Simulation summary

Formula	Space group	Functional	avg. Im ε_inter for λ from 800 to 2500 nm
Hf2MoGa	P4/mmm	r²SCAN	27
Mg12Ga6Sn	R-3	r²SCAN	91